First-principles data

When orthorhombic MgGaF$_5$ (C222$_1$) is calculated with r2SCAN meta-GGA, the strongest infrared line is 407 cm-1, the strongest infrared line's intensity is 274 km/mol, the total infrared intensity is 1824 km/mol and the highest polar longitudinal frequency is 664 cm-1. We ran r2SCAN+D3(BJ) on TeAsBr (P3m1) (remark: without LO-TO splitting) and found that its highest zone-center phonon is 236 cm⁻¹. When La6As3SeS2 (C2/m) is calculated with r2SCAN+rVV10, the band centre from the Fermi level (filled shells, As 4p) is -2.56 eV, the electrons per atom (filled shells, Se 4p) is 4.5, the band centre from the Fermi level (filled shells, Se 4p) is -4.28 eV, the electrons per atom (filled shells, S 3p) is 4.6 and the band centre from the Fermi level (filled shells, S 3p) is -4.47 eV. We ran r2SCAN meta-GGA on monoclinic Ba$_6$Y$_2$Ga$_4$O$_{15}$ (P2/c) and found that its electron effective mass is 0.50 electron masses.